Calculated properties

Compound & Space group & System & Method & Result \\
\hline
WRuNi$_{2}$ (1 0 0) & I$\bar{4}$m2, #119 & 5.5 Å thin film & PET-OMat-S (machine-learned potential) & surface energy 2.81 J/m² \\
HgSnSCl$_{2}$ & Cmcm, #63 & - & r2SCAN & ΔH$_{f}$ -0.76 eV atom⁻¹ \\